Computed values

Compound; Symmetry; System; Functional; Remark; Result
Sr3WO6; P21/c; F on O's site, site 4e at 0.27 0.74 0.44; r2SCAN with HSE06 band edges; further charges may be stable; "zero phonon line (hole capture at charge 0) 3.74 eV; relaxation energy (hole capture at charge 0) 0.97 eV; mean phonon energy (hole capture at charge 0) 81 meV; lower bound on the Huang Rhys factor (hole capture at charge 0) 12.0; classical barrier to nonradiative capture (hole capture at charge 0) 1.98 eV; emission peak if radiative (hole capture at charge 0) 2.77 eV"
Rb2SeS4; C2; pair: S Se; a learned potential; -; "cost of the cheapest exchange of two atoms by a learned potential, in cells that it relaxed and DFT didn't -0.08 eV; height of the lowest other order in the smallest cells, or in any if it lies clearly below the crystal, by a learned potential, in cells that it relaxed and DFT didn't -4 meV per atom"
aluminium tetraoxycarbide; Cmc2_1; neutral missing C atom, carbon-rich environment; DFT (r2SCAN); -; change of net moment 0.0 μB
CrB-type niobium monoboride; -; Ir-on-Nb substitution, substitution level 1/14; MS-B86bl; -; density of states within about 0.4 eV of the Fermi level 0.322 states/eV per atom
Ca6As3O2; I4/mmm; -; DFT (r2SCAN); -; "reflectance (450 nm) 20 %; reflectance (550 nm) 16 %; reflectance (633 nm) 12 %; reflectance (650 nm) 11 %"
Pt2Ge3(001) on KErS2(0001); -; -; r2SCAN+rVV10 with HSE06 band edges; "this method failed a lab check: a barrier's change between two metals on one substrate; 4f levels left out"; "electron barrier 2.92 eV; hole barrier 0.27 eV"
MgCdGe2P4; I-4; at 600 K; DFT (r2SCAN); -; "cubic forces at classical thermal displacements percent of harmonic 24; four phonon percent of heat carrying phonons scattering 16; tunnelling percent of conductivity 2"
BaBi2B4O10; P2_1/c; Si-on-B substitution, 4e site (0.22, 0.58, 0.33); r2SCAN with HSE06 band edges; -; "zero phonon line (hole capture at charge 0) 3.54 eV; relaxation energy (hole capture at charge 0) 1.18 eV; mean phonon energy (hole capture at charge 0) 54 meV; lower bound on the Huang Rhys factor (hole capture at charge 0) 21.8; classical barrier to nonradiative capture (hole capture at charge 0) 1.18 eV; emission peak if radiative (hole capture at charge 0) 2.36 eV"
Ca2LaNi6Pt3; R-3m; -; DFT (r2SCAN); -; calculated band gap with spin-orbit coupling 0.00 eV
Ba4La3F17; P1; interstitial La; r2SCAN with HSE06 band edges; -; "zero phonon line (hole capture at charge +2) 6.01 eV; relaxation energy (hole capture at charge +2) 1.44 eV; mean phonon energy (hole capture at charge +2) 40 meV; lower bound on the Huang Rhys factor (hole capture at charge +2) 36.2; emission peak if radiative (hole capture at charge +2) 4.58 eV"
NdRe4Si2; Pnnm; -; DFT (r2SCAN); -; volume 17 Å³ per atom
Li5AmO5; C2/m; -; DFT (r2SCAN); -; "nearest neighbours (Li–O) 1.93 Å; nearest neighbours (Am–O) 2.07 Å"